First-principles data

Ca5Ge3 (I4/mcm, #140) | r2SCAN | interband ε2 (0.5 eV): 4.1 | interband ε2 (0.75 eV): 3.7 | interband ε2 (1 eV): 6.2 | interband ε2 (1.25 eV): 7.4 | interband ε2 (1.5 eV): 8.9 | interband ε2 (2 eV): 10
Sr2GeAsP (P2_1/m, #11) | r2SCAN+rVV10 | nearest neighbours (Ge–As): 2.42 Å | nearest neighbours (Ge–P): 2.44 Å | nearest neighbours (Sr–P): 3.09 Å | nearest neighbours (Sr–Ge): 3.14 Å
SrHfO3 (Cmcm) | r2SCAN | lowest optical phonon at the zone centre (negative if imaginary): 57.86 cm⁻¹ | mean electronic relative permittivity: 4.038 | long-wavelength refractive index (mean over directions): 2.010
non-crystalline Ge20Si14Te38.3S27.7 | HSE06 (remark: a learned potential made the glass) | calculated gap without tail states: 1.722 eV
InSeI (C2/m, #12) | SevenNet-l3i5+D3(BJ) (machine-learned potential) (remark: doubtful: it relaxed to a cell whose proportions differ from the given one's by over 8%) | shear modulus (Hill average): 7.76 GPa | Young's modulus (Hill average): 20.38 GPa | Poisson's ratio (Hill average): 0.313
Y2CoAu (Amm2, #38) | r2SCAN + SOC | orbital moments (spins along a, Co): 0.063 μB | orbital moments (spins along c, Co): 0.101 μB
non-crystalline 46Ga2O3-54ZnO (mol%) | r2SCAN+rVV10 (remark: a learned potential made the glass) | density: 5.272 g/cm³ | Young's modulus: 101.661 GPa | mean coordination of the cations: 4.335 | mean bond length: 1.913 Å | formation energy: -1.863 eV/atom
Ba2SrS3 (Immm), electrons | r2SCAN + SOC | Seebeck coefficient at 300 K (doping 1e+18 per cm³): -500 μV/K | Seebeck coefficient at 300 K (doping 1e+19 per cm³): -305 μV/K | Seebeck coefficient at 300 K (doping 1e+20 per cm³): -130 μV/K | Seebeck coefficient at 300 K (doping 1e+21 per cm³): -31 μV/K
CdIn2SiN4 (I-42m, #121) | LDA (remark: without LO-TO splitting) | highest zone-center phonon frequency: 784 cm-1
La3TlO (Pm-3m, #221), (111) slab | r2SCAN+rVV10 | work function: 3.26 eV
ordered Hg0.5Zn0.5Te (P-4m2, #115), +3% biaxial strain in the (001) plane | r2SCAN | calculated smallest direct gap: 0.459 eV
SnH5C2PO3 (Cc, #9) | HSE06 | calculated layer band gap: 5.13 eV
ZrZn2Ga3 (Cmmm, #65) | r2SCAN | bulk modulus: 101 GPa
Ca5Sn2P6 (Pbam) | r2SCAN | highest phonon frequency: 355 cm-1 | highest longitudinal phonon frequency at gamma: 355 cm-1 | mean phonon frequency: 190 cm-1 | Debye temperature of the mean phonon frequency: 365 K | widest phonon gap: 10 cm-1 | zero point energy: 35.4 meV/atom
Cu3Sn4O12 (Im-3, #204) | r2SCAN | reflectance (450 nm): 18 % | reflectance (550 nm): 21 % | reflectance (633 nm): 27 % | reflectance (650 nm): 27 %
AlSiS3 (C2/m, #12) | optB86b-vdW | barrier to sliding: 1.22 meV/Å²